Calculated properties

formula	symmetry	functional	result
Sr2O5S	C2/m, no. 12	r2SCAN+SOC	energy separation of the spin-split valence bands 0.00 meV; α (VB spin splitting) 0.00 eV Å; spin splitting of the conduction band 0.00 meV; k-linear conduction-band spin-splitting coefficient 0.00 eV Å
Cd2Ca2KSb3	Pnma, no. 62	r2SCAN+SOC	energy separation of the spin-split valence bands 0.00 meV; α (VB spin splitting) 0.00 eV Å; spin splitting of the conduction band 0.00 meV; k-linear conduction-band spin-splitting coefficient 0.00 eV Å
C10H6Br2	Pnma	r2SCAN+SOC	energy separation of the spin-split valence bands 0.00 meV; α (VB spin splitting) 0.00 eV Å; spin splitting of the conduction band 0.00 meV; k-linear conduction-band spin-splitting coefficient 0.00 eV Å
BaGe7N10	Pc	r2SCAN+SOC	energy separation of the spin-split valence bands 0.00 meV; spin splitting of the conduction band 0.00 meV
ZrSrGeO5	C2/c, no. 15	r2SCAN+SOC	energy separation of the spin-split valence bands 0.00 meV; α (VB spin splitting) 0.00 eV Å; spin splitting of the conduction band 0.00 meV; k-linear conduction-band spin-splitting coefficient 0.00 eV Å
In3PbNa3O8	R-3m, no. 166	r2SCAN+SOC	energy separation of the spin-split valence bands 0.00 meV; α (VB spin splitting) 0.00 eV Å; spin splitting of the conduction band 0.00 meV; k-linear conduction-band spin-splitting coefficient 0.00 eV Å
K3IBr2	P-3m1, no. 164	r2SCAN+SOC	energy separation of the spin-split valence bands 0.00 meV; α (VB spin splitting) 0.00 eV Å; spin splitting of the conduction band 0.00 meV; k-linear conduction-band spin-splitting coefficient 0.00 eV Å
NH4AgMoSe4	P1	r2SCAN+SOC	energy separation of the spin-split valence bands 37 meV; α (VB spin splitting) 0.27 eV Å; spin splitting of the conduction band 2 meV; k-linear conduction-band spin-splitting coefficient 0.07 eV Å
NaGa3Te5	R32	r2SCAN+SOC	energy separation of the spin-split valence bands 0.00 meV; α (VB spin splitting) 0.10 eV Å; spin splitting of the conduction band 76 meV
C18H34B2FeN2	P-1, no. 2	r2SCAN+SOC	energy separation of the spin-split valence bands 0.00 meV; α (VB spin splitting) 0.00 eV Å; spin splitting of the conduction band 0.00 meV; k-linear conduction-band spin-splitting coefficient 0.00 eV Å
Cs2GeTeS2	C2/m, no. 12	r2SCAN+SOC	energy separation of the spin-split valence bands 0.00 meV; α (VB spin splitting) 0.00 eV Å; spin splitting of the conduction band 0.00 meV; k-linear conduction-band spin-splitting coefficient 0.00 eV Å
CoSCl	C2/m, no. 12	r2SCAN+SOC	energy separation of the spin-split valence bands 0.00 meV; α (VB spin splitting) 0.00 eV Å; spin splitting of the conduction band 0.00 meV; k-linear conduction-band spin-splitting coefficient 0.00 eV Å
CeLa2Rb2S6	C2/m, no. 12	r2SCAN+SOC	energy separation of the spin-split valence bands 0.00 meV; α (VB spin splitting) 0.00 eV Å; spin splitting of the conduction band 0.00 meV; k-linear conduction-band spin-splitting coefficient 0.00 eV Å
TlAgC2O6	R-3, no. 148	r2SCAN+SOC	energy separation of the spin-split valence bands 0.00 meV; α (VB spin splitting) 0.00 eV Å; spin splitting of the conduction band 0.00 meV; k-linear conduction-band spin-splitting coefficient 0.00 eV Å
TaRbCl6	R-3m, no. 166	r2SCAN+SOC	energy separation of the spin-split valence bands 0.00 meV; α (VB spin splitting) 0.00 eV Å; spin splitting of the conduction band 0.00 meV; k-linear conduction-band spin-splitting coefficient 0.00 eV Å
RbZn4B3O9	P2/c, no. 13	r2SCAN+SOC	energy separation of the spin-split valence bands 0.00 meV; α (VB spin splitting) 0.00 eV Å; spin splitting of the conduction band 0.00 meV; k-linear conduction-band spin-splitting coefficient 0.00 eV Å
RbH2I3O9	P1, no. 1	r2SCAN+SOC	energy separation of the spin-split valence bands 6 meV; spin splitting of the conduction band 31 meV
Ba2CdP2	Cmc21	r2SCAN+SOC	energy separation of the spin-split valence bands 0.00 meV; α (VB spin splitting) 0.05 eV Å; spin splitting of the conduction band 0.00 meV
Pt4PbSr4O11	P-1, no. 2	r2SCAN+SOC	energy separation of the spin-split valence bands 0.00 meV; α (VB spin splitting) 0.00 eV Å; spin splitting of the conduction band 0.00 meV; k-linear conduction-band spin-splitting coefficient 0.00 eV Å
MgAg2F4	Cmmm, no. 65	r2SCAN+SOC	energy separation of the spin-split valence bands 0.00 meV; α (VB spin splitting) 0.00 eV Å; spin splitting of the conduction band 0.00 meV; k-linear conduction-band spin-splitting coefficient 0.00 eV Å
YCN2F	Cmcm, no. 63	r2SCAN+SOC	energy separation of the spin-split valence bands 0.00 meV; α (VB spin splitting) 0.00 eV Å; spin splitting of the conduction band 0.00 meV; k-linear conduction-band spin-splitting coefficient 0.00 eV Å
CdMgS2	P4/mmm, no. 123	r2SCAN+SOC	energy separation of the spin-split valence bands 0.00 meV; α (VB spin splitting) 0.00 eV Å; spin splitting of the conduction band 0.00 meV; k-linear conduction-band spin-splitting coefficient 0.00 eV Å
CaNa5Br7	Cmcm, no. 63	r2SCAN+SOC	energy separation of the spin-split valence bands 0.00 meV; α (VB spin splitting) 0.00 eV Å; spin splitting of the conduction band 0.00 meV; k-linear conduction-band spin-splitting coefficient 0.00 eV Å
PtK2Te2	Immm, no. 71	r2SCAN+SOC	energy separation of the spin-split valence bands 0.00 meV; α (VB spin splitting) 0.00 eV Å; spin splitting of the conduction band 0.00 meV; k-linear conduction-band spin-splitting coefficient 0.00 eV Å
BaZnSe2O6	P21/c, no. 14	r2SCAN+SOC	energy separation of the spin-split valence bands 0.00 meV; α (VB spin splitting) 0.00 eV Å; spin splitting of the conduction band 0.00 meV; k-linear conduction-band spin-splitting coefficient 0.00 eV Å
LiY2TaO6	R3	r2SCAN+SOC	energy separation of the spin-split valence bands 30 meV; spin splitting of the conduction band 92 meV
Mg3Sr2H10	C2/m, no. 12	r2SCAN+SOC	energy separation of the spin-split valence bands 0.00 meV; α (VB spin splitting) 0.00 eV Å; spin splitting of the conduction band 0.00 meV; k-linear conduction-band spin-splitting coefficient 0.00 eV Å
SnZrS3	P21/m, no. 11	r2SCAN+SOC	energy separation of the spin-split valence bands 0.00 meV; α (VB spin splitting) 0.00 eV Å; spin splitting of the conduction band 0.00 meV; k-linear conduction-band spin-splitting coefficient 0.00 eV Å
HeSiO2	R-3c, no. 167	r2SCAN+SOC	energy separation of the spin-split valence bands 0.00 meV; α (VB spin splitting) 0.00 eV Å; spin splitting of the conduction band 0.00 meV; k-linear conduction-band spin-splitting coefficient 0.00 eV Å
C6H10N6O4	P-1, no. 2	r2SCAN+SOC	energy separation of the spin-split valence bands 0.00 meV; α (VB spin splitting) 0.00 eV Å; spin splitting of the conduction band 0.00 meV; k-linear conduction-band spin-splitting coefficient 0.00 eV Å
AuCsP2S7	C2/c, no. 15	r2SCAN+SOC	energy separation of the spin-split valence bands 0.00 meV; α (VB spin splitting) 0.00 eV Å; spin splitting of the conduction band 0.00 meV; k-linear conduction-band spin-splitting coefficient 0.00 eV Å
Na2BiInBr6	R3	r2SCAN+SOC	energy separation of the spin-split valence bands 17 meV; α (VB spin splitting) 0.24 eV Å; spin splitting of the conduction band 92 meV; k-linear conduction-band spin-splitting coefficient 0.62 eV Å